{"formula": "MnPS3", "sg": "C2/m", "xc": "r2SCAN+rVV10", "cell volume [Å³]": 408.6, "number of formula units Z": 4}
{"formula": "GaHf2AsS2", "sg": "P-4m2", "xc": "r²SCAN", "cell volume [Å³]": 103.9, "number of atoms in the cell": 6}
{"formula": "Al2PSb", "sg": "Pmc21", "xc": "PBEsol", "cell volume (8 atoms) [Å³]": 195.4, "volume per atom [Å³]": 24.43}
{"formula": "VWO5", "sg": "Amm2", "xc": "PET-OMat-S (machine-learned potential)", "cell volume (14 atoms) [Å³]": 186.1}
{"formula": "Cs4BaBr6", "sg": "R-3c", "xc": "r2SCAN+rVV10", "cell volume (hexagonal axes) [Å³]": 2889, "number of atoms in the cell": 66, "volume per atom [Å³]": 43.78}
{"formula": "Al32Ge15SiS16", "sg": "P-4", "xc": "r2SCANh", "cell volume [Å³]": 1393, "number of atoms in the cell": 64}
{"formula": "RbAsF6", "sg": "R-3", "xc": "r2SCAN+rVV10", "cell volume (hexagonal axes, Z = 3) [Å³]": 343.4}
{"formula": "Zn2TeS", "sg": "Pmn21", "xc": "r2SCAN+rVV10", "cell volume [Å³]": 561.6, "number of formula units Z": 6}
{"formula": "Hf2FeSi2", "sg": "Immm", "xc": "r²SCAN", "cell volume [Å³]": 156.7, "number of atoms in the cell": 10, "volume per atom [Å³]": 15.67}
{"formula": "YMoN3", "sg": "Pna21", "xc": "r²SCAN", "cell volume (Z = 4) [Å³]": 243.6}
{"formula": "Ti6Rh8NiPd", "sg": "I4/mmm", "xc": "r²SCAN", "cell volume (Z = 2) [Å³]": 459.9, "volume per atom [Å³]": 14.37}
{"formula": "RbScAl4CTeSe5", "sg": "Cm", "xc": "r²SCAN", "cell volume (Z = 2) [Å³]": 622.7}
{"formula": "ZrNi6Si4", "sg": "P-6m2", "xc": "vdW-DF3-opt2", "cell volume [Å³]": 133.8, "number of atoms in the cell": 11}
{"formula": "K2NiF4-type Ca2SiO4", "xc": "r2SCAN+U", "cell volume (Z = 2) [Å³]": 148.1}
{"formula": "Fr3CuAg2Sb2", "sg": "C2/m", "xc": "PBEsol", "cell volume [Å³]": 578.7, "number of formula units Z": 2}
{"formula": "BaIn4Sb2", "sg": "C2/m", "xc": "PET-MAD-S 1.6 (machine-learned potential)", "cell volume (Z = 2) [Å³]": 436.6, "volume per atom [Å³]": 31.19}
{"formula": "Sc2RuIn", "sg": "P4/mmm", "xc": "r²SCAN", "cell volume [Å³]": 77.32, "number of atoms in the cell": 4}
{"formula": "Ca2CdSb2", "sg": "Cmc2_1", "xc": "HSE06", "cell volume [Å³]": 602.4, "number of formula units Z": 4}
{"formula": "Cd2AsCl", "sg": "P3m1", "xc": "PBE+D3(BJ)", "cell volume [Å³]": 116.8, "number of formula units Z": 1}
{"formula": "Y2Re4SnGeC2", "sg": "Amm2", "xc": "PBEsol", "cell volume (20 atoms) [Å³]": 332.8, "volume per atom [Å³]": 16.64}
{"formula": "Mg2Cd2CaZnO6", "sg": "Cm", "xc": "PBEsol", "cell volume [Å³]": 336.1, "number of atoms in the cell": 24}
{"formula": "Cu5Zn3", "sg": "Cmmm", "xc": "r²SCAN", "cell volume [Å³]": 194.9, "number of atoms in the cell": 16}
{"formula": "Li2Hg2TeSe", "sg": "C2/m", "xc": "PET-MAD-S 1.6 (machine-learned potential)", "cell volume [Å³]": 641.9, "number of formula units Z": 4}
{"formula": "CsZnCl3", "sg": "Immm", "xc": "r²SCAN", "cell volume (Z = 4) [Å³]": 646.0}
{"formula": "SrBi2HfS6", "sg": "R3", "xc": "MACE-MPA-0 (machine-learned potential)", "cell volume (hexagonal axes) [Å³]": 806.4, "number of atoms in the cell": 30, "volume per atom [Å³]": 26.88}
{"formula": "CsCl-type PtAl", "xc": "r²SCAN", "cell volume [Å³]": 28.83, "number of atoms in the cell": 2, "volume per atom [Å³]": 14.41}
{"formula": "Be5Hf", "sg": "P6/mmm", "xc": "PET-OMAD-S (machine-learned potential)", "cell volume (6 atoms) [Å³]": 60.33, "volume per atom [Å³]": 10.05}
{"formula": "Ba2RuSnO6", "sg": "P4/mmm", "xc": "PBE", "remark": "not the ground state", "cell volume (10 atoms) [Å³]": 140.2}
{"formula": "AlB2As3", "sg": "P-3m1", "xc": "PBE+D3(BJ)", "cell volume (12 atoms) [Å³]": 193.6}
{"formula": "C15 LaRh2", "sg": "Fd-3m", "xc": "PBE+D3", "cell volume [Å³]": 439.9, "number of formula units Z": 8}
{"formula": "CdSe", "sg": "P4_2/mnm", "xc": "r²SCAN", "cell volume [Å³]": 242.6, "number of atoms in the cell": 8}
{"formula": "chalcopyrite AgGaSe2", "sg": "I-42d", "xc": "r2SCAN+rVV10", "cell volume (Z = 4) [Å³]": 391.5}